Simulation summary

Within r²SCAN, orthorhombic Pd3La3Ge (#44) is found to have a germanium electric field gradient (V_zz) of -6.36 ×10²¹ V/m², a Ge quadrupolar asymmetry parameter η_Q of 0.16, an unsigned quadrupole coupling constant (QCC) of Ge of 30.2 MHz and a highest Ge NQR frequency of 5.02 MHz.
Within r²SCAN, trigonal ZrY2N3 (#164) (at 8 GPa) is found to have a lowest zone-center optical phonon frequency (negative if imaginary) of 142.1 cm^-1.
Pr(NH2SO3)3·2H2O (P-1) was studied in r2SCAN+rVV10 (remark: 4f levels left out), where its energy above the convex hull equals 81 meV per atom and its density ρ equals 2.73 g/cc.
Within r²SCAN, orthorhombic Ni3CoSi2 (#72) is found to have a volume of 11.2 Å³/atom.
Within r2SCAN+rVV10, tetragonal CaHI (001) with a tetragonal YSi2 (001) overlayer is found to have a shortest nearest-neighbor distance across the interface of 3.72 angstrom and a dipole-induced potential shift at the interface of 0.46 eV.
LaZn4 (I4/mmm) was studied in r²SCAN, where its ε″ (interband, 3 eV) equals 7.3 and its ε″ (interband, 5 eV) equals 7.9.
rhombohedral Zn5Au12Sr2 (#166) was studied in r²SCAN, where its formation enthalpy equals -0.38 eV/atom.
Cs3Re4O4(PO4)3 (P-43m) was studied in r²SCAN, where its 5p orbital population per Cs atom (occupied states) equals 6.0, its cesium 5p band centre (filled states only, valence band top at zero) equals -10.02 eV, its 5d orbital population per Re atom (occupied states) equals 4.8, its rhenium 5d band centre (filled states only, valence band top at zero) equals -5.30 eV, its 3p orbital population per P atom (occupied states) equals 1.0 and its phosphorus 3p band centre (filled states only, valence band top at zero) equals -9.19 eV.